When 1L-WSTe/1L-WSeS is calculated with r2SCAN+rVV10, the binding energy is 18.30 meV/Å², the spacing is 3.646 Å and the interface dipole is -0.121 eV.